First-principles data

When trigonal Ge4SnC3 (P3m1, No. 156) (ε_biax = +0.5% in the (0001) plane) is calculated with PET-OMat-S (machine-learned potential), the E_strain is 0.496 meV atom⁻¹ and the mean biaxial stress (tension positive) is 0.980 GPa.
We ran PBE+D3(BJ) on rhombohedral antimony (R-3m, No. 166) ([1-100] axis strained uniaxially by +0.5%) and found that its E_strain is 0.123 meV atom⁻¹ and its σ (uniaxial, tension positive) is 0.273 GPa.
We ran MACE-MPA-0 (machine-learned potential) on HfNb3O8 (Cmmm) (-0.8% uniaxial strain along [100]) and found that its E_strain is 0.708 meV atom⁻¹ and its σ (uniaxial, tension positive) is -2.306 GPa.
We ran PET-OMat-S (machine-learned potential) on tetragonal InAl2PAs2 (I-4m2, No. 119) (biaxially strained by +1.5% in the (001) plane, cell otherwise fixed) and found that its E_strain is 4.794 meV atom⁻¹ and its mean biaxial stress (tension positive) is 2.035 GPa.
When zinc-blende InP (F-43m) (+1% uniaxial strain along [111]) is calculated with PET-OMat-S+D3(BJ) (machine-learned potential), the E_strain is 0.747 meV atom⁻¹ and the σ (uniaxial, tension positive) is 0.978 GPa.
We ran DFT-PBE on cadmium telluride (biaxially strained by +1.5% in the (001) plane, cell otherwise fixed) and found that its E_strain is 3.820 meV atom⁻¹ and its mean biaxial stress (tension positive) is 1.077 GPa.
When aluminum antimonide (ε_biax = +3% in the (001) plane) is calculated with PBE+SOC, the E_strain is 12.44 meV atom⁻¹ and the mean biaxial stress (tension positive) is 2.141 GPa.
We ran PET-OMat-S (machine-learned potential) on monoclinic HfTiB2 (P21/m, No. 11) (ε_biax = +1% in the (001) plane) and found that its E_strain is 3.075 meV atom⁻¹ and its mean biaxial stress (tension positive) is 4.071 GPa.